DFT (LDA) gives FrRbK$_{2}$OBr$_{2}$ [#107] a volume of the conventional unit cell (14 atoms) of 444.7 Å³.
DFT-r2SCAN predicts that SrCaCd$_{4}$As$_{4}$ [#12] has a cell volume V of 501.4 Å³ and a number of formula units Z of 2.
DFT-PBEsol gives cubic Na$_{2}$WO$_{4}$ a unit cell volume of 759.2 Å³ and a number of atoms in the cell of 56.
DFT-r2SCAN predicts that BaNbAuAs$_{2}$ [#119] has a unit-cell volume (Z = 2) of 242.1 Å³.
rigid-ion Morse (force field) predicts that Al$_{2}$Ge$_{2}$O$_{7}$ [#15] has a volume of the conventional unit cell (Z = 4) of 500.1 Å³ and a volume per atom of 11.37 Å³.
DFT-r2SCAN gives NaZnPO$_{4}$ [#14] a cell volume V of 381.6 Å³ and a number of formula units Z of 4.
MACE-MPA-0 (machine-learned potential) gives Rh$_{4}$PdSi$_{2}$ [#166] a volume of the conventional unit cell (hexagonal axes) of 302.8 Å³ and a number of formula units Z of 3.
r2SCAN+U+rVV10 predicts that HgMnBr$_{4}$ [#166] has a cell volume (hexagonal axes) of 507.6 Å³ and a number of atoms in the cell of 18.